MACE-MPA-0 (machine-learned potential) run on BeMg₂Se₃ (#9), on the lattice of Mg2BeS3 (remark: without LO-TO splitting) finished: highest-frequency Γ mode without LO–TO splitting = 584 1/cm
r2SCAN+rVV10 run on C19H16FN3O (P-1) finished: average net Bader charge per C atom = 0.13 e, average net Bader charge per H atom = 0.07 e, average net Bader charge per O atom = -1.20 e, average net Bader charge per N atom = -0.55 e, average net Bader charge per F atom = -0.69 e
G0W0@HSE06 run on AgSSbTe (#62), start: HSE06 finished: min. E_g^dir (G0W0, HSE06 start) = 1.88 eV, excess of the smallest direct quasiparticle bandgap over the fundamental one in one-shot GW from HSE06 = 0.09 eV
r2SCAN run on AlB₈NbSc₂ (#191) finished: reflectance (λ = 450 nm) = 46 %, reflectance (λ = 550 nm) = 58 %, reflectance (λ = 633 nm) = 57 %, reflectance (λ = 650 nm) = 57 %
r2SCAN run on OsV (#221) finished: lightness in the CIE L*a*b* color space = 80, a* (CIELAB colour) = -4, b* = 2, chroma in the CIE L*a*b* colour space = 5
r2SCAN run on Tb3MnB7 (Cmcm) finished: V_zz at the Mn nucleus = 5.22 ×10²¹ V/m², Mn quadrupolar asymmetry parameter η_Q = 0.08, magnitude of C_Q(Mn) = 41.7 MHz, Mn NQR frequency ν_NQR (highest line) = 12.5 MHz
HSE06 + spin-orbit coupling run on SbScSe₃ (#160), p-type carriers finished: peak thermoelectric power factor per relaxation time at 300 K = 4.3 ×10¹⁰ W/(m K² s), peak thermoelectric power factor per relaxation time at 600 K = 13 ×10¹⁰ W/(m K² s), peak thermoelectric power factor per relaxation time at 900 K = 22 ×10¹⁰ W/(m K² s)
r2SCAN run on Ni0.762Co0.238Si2 (Fm-3m), random alloy finished: ΔH_f = -0.40 eV per atom
r2SCAN run on Na3YIn2S6 (C2/m) finished: ΔH_f = -1.43 eV per atom
r2SCAN run on FePd5Cu4 (P4/mmm) finished: worst-axis ρ_0λ = 16.1 ×10⁻¹⁶ Ω m², spin polarisation of the current = 52 %
r2SCAN+rVV10 run on Bi₂Sc₃Te (#12) finished: elastic stiffness C44 = 54.1 GPa, elastic stiffness C55 = 53.8 GPa, elastic stiffness C66 = 40.5 GPa, elastic stiffness C15 = -18.6 GPa, elastic stiffness C25 = 18.8 GPa, elastic stiffness C35 = 0.1 GPa
r2SCAN+rVV10 run on TeO₂ (101) (P4₁2₁2) on a Ta (100) (Im-3m) substrate (remark: an idealized interface; this method failed its lab check) finished: static (relaxed-ion) inverse interfacial capacitance = 1.1 m²/F, extra SiO₂-equivalent thickness with electronic and lattice screening = 0.4 Å
r2SCAN+U+rVV10 run on CaF₅Ti (#15) finished: density = 2.93 g/cc, E_hull (compound itself excluded from the hull) = 11 meV atom⁻¹
r2SCAN run on N₃NaSi₂ (#36) finished: average on-site harmonic force constant for sodium = 71 N/m, average on-site harmonic force constant for silicon = 572 N/m, average on-site harmonic force constant for nitrogen = 414 N/m
r2SCAN run on AlCuV₂ (#11) finished: occupation n_3d per V atom = 4.0, occupied V 3d band centre relative to E_F = -1.57 eV, occupation n_3d per Cu atom = 9.7, occupied Cu 3d band centre relative to E_F = -3.82 eV, occupation n_3p per Al atom = 2.6, occupied Al 3p band centre relative to E_F = -3.80 eV
r2SCAN run on F₃NaO₈Pr₂S₂ (#15), at 300 K finished: ω at 50% κ_ph accumulation (100 nm grains) = 58 1/cm, ω at 90% κ_ph accumulation (100 nm grains) = 183 1/cm